First-principles data

orthorhombic Ag$_2$SiSe$_3$ (space group Imm2, No. 44); HSE06 hybrid DFT; cell volume: 299.1 Å³; number of formula units Z: 2; volume per atom: 24.92 Å³
tetragonal Tl$_2$VI$_5$Br (space group I4mm, No. 107); DFT (PBEsol); cell volume: 603.1 Å³; number of formula units Z: 2; volume per atom: 33.51 Å³
trigonal InB$_3$N$_2$P$_2$ (space group P3m1, No. 156); DFT (PBEsol); cell volume (Z = 1): 88.90 Å³
A15 Cr3Pt (space group Pm-3n); optPBE-vdW; cell volume (8 atoms): 102.4 Å³